formula & space group & functional & result \\
\hline
Ga$_2$In & I4/mmm, #139 & r²SCAN & electric field gradient (EFG) V$_{zz}$ at indium nuclei 1.11 ×10²¹ V/m²; η$_Q$(In) 0.00; magnitude of C$_Q$(In) 20.7 MHz; highest zero-field quadrupole resonance frequency of the In nuclei 3.45 MHz; electric field gradient (EFG) V$_{zz}$ at gallium nuclei -1.07 ×10²¹ V/m²; η$_Q$(Ga) 0.00 \\
ZrSn2O6 & P-31m & r²SCAN & electric field gradient (EFG) V$_{zz}$ at zirconium nuclei 0.38 ×10²¹ V/m²; η$_Q$(Zr) 0.00; magnitude of C$_Q$(Zr) 1.62 MHz; highest zero-field quadrupole resonance frequency of the Zr nuclei 0.487 MHz; electric field gradient (EFG) V$_{zz}$ at tin nuclei 4.59 ×10²¹ V/m²; η$_Q$(Sn) 0.00 \\
MnO$_6$SbZn$_2$ & P2$_1$/m, #11 & r2SCAN+U & electric field gradient (EFG) V$_{zz}$ at manganese nuclei -3.06 ×10²¹ V/m²; η$_Q$(Mn) 0.43; magnitude of C$_Q$(Mn) 24.4 MHz; highest zero-field quadrupole resonance frequency of the Mn nuclei 7.09 MHz; electric field gradient (EFG) V$_{zz}$ at antimony nuclei 17.3 ×10²¹ V/m²; η$_Q$(Sb) 0.77 \\
Tl3Sc2PaS6 & C2/m & r2SCAN+rVV10 & electric field gradient (EFG) V$_{zz}$ at scandium nuclei 0.57 ×10²¹ V/m²; η$_Q$(Sc) 0.03; magnitude of C$_Q$(Sc) 3.04 MHz; highest zero-field quadrupole resonance frequency of the Sc nuclei 0.652 MHz \\
C17H14ClFN2O & P-1 & r2SCAN+rVV10 & electric field gradient (EFG) V$_{zz}$ at oxygen nuclei -14.9 ×10²¹ V/m²; η$_Q$(O) 0.23; magnitude of C$_Q$(O) 9.22 MHz; highest zero-field quadrupole resonance frequency of the O nuclei 2.74 MHz; electric field gradient (EFG) V$_{zz}$ at chlorine nuclei 34.1 ×10²¹ V/m²; η$_Q$(Cl) 0.12 \\
Rb2H(BH4) & Imm2 & r²SCAN & electric field gradient (EFG) V$_{zz}$ at rubidium nuclei 3.02 ×10²¹ V/m²; η$_Q$(Rb) 0.65; magnitude of C$_Q$(Rb) 9.74 MHz; highest zero-field quadrupole resonance frequency of the Rb nuclei 5.20 MHz; electric field gradient (EFG) V$_{zz}$ at boron nuclei -0.151 ×10²¹ V/m²; η$_Q$(B) 0.76 \\
Mg$_8$Pd$_2$Pt & C2/m, #12 & r²SCAN & electric field gradient (EFG) V$_{zz}$ at palladium nuclei 2.74 ×10²¹ V/m²; η$_Q$(Pd) 0.20; magnitude of C$_Q$(Pd) 43.8 MHz; highest zero-field quadrupole resonance frequency of the Pd nuclei 13.0 MHz \\
InNSr$_3$ & C2/m, #12 & r2SCAN+rVV10 & electric field gradient (EFG) V$_{zz}$ at indium nuclei -11.0 ×10²¹ V/m²; η$_Q$(In) 0.34; magnitude of C$_Q$(In) 206 MHz; highest zero-field quadrupole resonance frequency of the In nuclei 34.0 MHz; electric field gradient (EFG) V$_{zz}$ at nitrogen nuclei 1.19 ×10²¹ V/m²; η$_Q$(N) 0.17 \\